Computed values

BaRh2B2 (space group #139) / r2SCAN / unscreened Drude plasma energy: 3.16 eV / minimum Drude plasma frequency over polarization directions: 2.38 eV / ħω of the lowest plasmon: 12.09 eV / solar energy absorption of an opaque layer: 58 % / luminous transmittance of a 10 nm thick film: 39 % / bandwidth of hyperbolic dispersion: 0.00 eV
Mn5Co6Al (space group #164) / r2SCAN / shear modulus of elasticity: 126 GPa / Young's modulus: 314 GPa
ordered YTe0.2S0.8 (space group #12) / r2SCAN / centre of gravity of the occupied S 3p states with respect to the Fermi energy: -5.57 eV
La4RuBi2 (space group #139) / r²SCAN+rVV10 / interband contribution to ε2 at 3 eV: 13 / interband contribution to ε2 at 5 eV: 8.5
amorphous Mg0.6Al0.4O0.87N0.22/4H-SiC gate stack / r²SCAN with hybrid band edges (remark: a learned potential made the glass) / valence band offset (VBO, barrier for holes from 4H-SiC into Mg0.6Al0.4O0.87N0.22): 1.516 eV
Y6ScIn5 (space group #71) / r2SCAN / In 5p electron count per atom (filled states): 2.3 / centre of gravity of the occupied In 5p states with respect to the Fermi energy: -1.92 eV
CuAu3(100) covered by ScAs(100) / r²SCAN+rVV10 / work of separation per unit area: 1.99 J m-2 / shortest nearest-neighbor distance across the interface: 2.75 Å / contact potential difference Φ(ScAs) − Φ(CuAu3): -0.66 eV
KPmO2 (space group #166) / r2SCAN / electron band mass: 0.70 mₑ
NaNiPdO4 (space group #74) / HSE06 / computed energy band gap: 1.91 eV
Cu14ZnSi (space group #38) / r2SCAN / free-carrier plasma frequency: 6.38 eV / rms Fermi velocity ⟨v_F²⟩^(1/2): 7.66 ×10⁵ m/s / product of resistivity and mean free path: 10.1 ×10⁻¹⁶ Ω m² / smallest intraband plasma frequency: 6.12 eV / ħω_p (max): 6.84 eV / resistivity × MFP along the best axis: 9.20 ×10⁻¹⁶ Ω m²
RuSbAs (space group Pmn21) / r2SCAN / Ru root mean square displacement (1D RMSD) at 0 K: 0.031 Å / Sb root mean square displacement (1D RMSD) at 0 K: 0.032 Å / As root mean square displacement (1D RMSD) at 0 K: 0.036 Å
Na2Np2O7 (space group #14) / r2SCAN / volume: 14.4 A^3/atom